Calculated properties

r2SCAN+rVV10 gives a self-trapped hole in Tl4SiS4 (Cc) (remark: no self-trapped carrier was found) an energy gain of the trapped state over the delocalized state of 0.00 eV.
r2SCAN predicts that a small hole polaron in full-Heusler Ru₂TiSn (remark: no self-trapped carrier was found) has an energy gain of the trapped state over the delocalized state of 0.00 eV.
r2SCAN gives a small hole polaron in BaO₂ (C2/c) an energy gain of the trapped state over the delocalized state of 0.92 eV, an energy level above the valence band maximum of 2.20 eV, a lattice distortion energy of 1.28 eV and an activation energy for hopping of 0.25 eV.
r2SCAN+rVV10 predicts that a small hole polaron in Rb₅LiO₂Te (P4/mmm) has an energy gain of the trapped state over the delocalized state of 0.21 eV, an energy level above the valence band maximum of 0.60 eV and a lattice distortion energy of 0.39 eV.
r2SCAN+rVV10 predicts that a small hole polaron in trigonal Se (remark: no self-trapped carrier was found) has an energy gain of the trapped state over the delocalized state of 0.00 eV.
r2SCAN predicts that a small hole polaron in Ta₉VO₂₅ (I4̄) has an energy gain of the trapped state over the delocalized state of 0.59 eV, an energy level above the valence band maximum of 1.80 eV and a lattice distortion energy of 1.21 eV.
r2SCAN gives a small hole polaron in chalcopyrite AgGaS₂ (I4̄2d) (remark: no self-trapped carrier was found) an energy gain of the trapped state over the delocalized state of 0.00 eV.
r2SCAN gives electron self-trapping in CuAu-ordered Ga₀.₅Al₀.₅N (remark: no self-trapped carrier was found) an energy gain of the trapped state over the delocalized state of 0.00 eV.